Computed values

According to DFT-LDA, CdFe2Sb2P6O24 (R-3) has a conventional cell volume (hexagonal axes, Z = 3) of 1286 Å³ and a volume per atom of 12.25 Å³. According to HISS, hexagonal strontium nickel phosphide (SrNiP) (P-6m2) has a unit-cell volume (Z = 1) of 58.79 Å³ and a volume per atom of 19.60 Å³. According to PBE0, XA-type Fe2CoSi has a unit cell volume (Z = 4) of 186.4 Å³ and a volume per atom of 11.65 Å³. According to r²SCAN, tetragonal aluminum titanium vanadium nitride (AlTi3V2N3) (P4/mmm) has a unit cell volume (Z = 1) of 102.1 Å³. According to r²SCAN+rVV10, cubic francium potassium yttrium chloride (Fr2KYCl6) (Fm-3m) has a unit cell volume of 1371 Å³ and a number of atoms in the cell of 40. According to r²SCAN, orthorhombic Si5O4N4 (Pmc2_1) has a unit cell volume of 311.5 Å³, a number of formula units Z of 2 and a volume per atom of 11.98 Å³. According to r²SCAN, orthorhombic Sc4PSb3 (Cmmm) has a volume of the conventional unit cell of 379.0 Å³, a number of atoms in the cell of 16 and a volume per atom of 23.69 Å³. At the MACE-MPA-0 (machine-learned potential) level, monoclinic gadolinium gallium aluminum oxide (GdGaAl2O6) (Cm) shows a cell volume V of 238.6 Å³, a number of atoms in the cell of 20 and a volume per atom of 11.93 Å³. At the GGA-PBE level, B1 lead sulfide shows a volume of the conventional unit cell (Z = 4) of 220.2 Å³. At the SOGGA level, rhombohedral HgIn4Sb4Se (R3m) shows a cell volume V (hexagonal axes, 30 atoms) of 996.4 Å³. At the r²SCAN level, hexagonal intermetallic Y3Mg3Cu2Au (P-62m) shows a unit cell volume of 196.7 Å³ and a number of formula units Z of 1. According to HSE, monoclinic InGaAl4P2As4 (Cm) has a unit cell volume of 549.5 Å³ and a number of atoms in the cell of 24.